Formula	Space group	Case	Theory	Remark	Formation energy from the elements [eV atom⁻¹]
Tl$_6$TeO$_{12}$	R-3, #148	-	DFT-r2SCAN	-	-0.89
NaCe$_2$Br$_6$	P-31m, #162	-	r2SCAN+U	-	-2.06
Cu$_4$Au$_3$Al$_2$	P-1, #2	-	DFT-r2SCAN	-	-0.20
KNa$_2$Pu$_2$O$_7$	Cmcm, #63	-	DFT-r2SCAN	-	-2.53
TlInSb$_4$	P6/mmm, #191	2/2 superlattice	DFT-PBEsol	-	0.06
(La$_{0.25}$Y$_{0.75}$)$_2$BiO$_2$	I4/mmm, #139	chemically disordered alloy	DFT-r2SCAN	-	-2.94
La$_3$BeCrS$_7$	P6$_3$, #173	-	DFT-r2SCAN	-	-1.98
ordered Mn$_3$Ge$_{0.5}$Si$_{0.5}$	C2/m, #12	-	DFT-r2SCAN	-	-0.18
Cs$_3$ZnInSn$_3$	P2$_1$/m, #11	-	DFT-r2SCAN	-	-0.33
La$_2$Co$_2$NiPt	Pmma, #51	1/1 superlattice	DFT-r2SCAN	doubtful: it includes the strain energy of another functional's geometry	-0.32
Ac$_6$PuO$_{12}$	R-3, #148	-	DFT-r2SCAN	-	-3.52
C$_{13}$H$_{14}$Br$_2$Ti	C2/c, #15	-	r2SCAN+rVV10	-	-0.19